{"compound": "Zn2BeO3", "space_group": "Imm2", "system": "(100) surface, ending in Zn2BeO3 over Zn2BeO3", "method": "r²SCAN", "average surface stress (f_xx + f_yy)/2 (positive in tension) [N/m]": -0.5}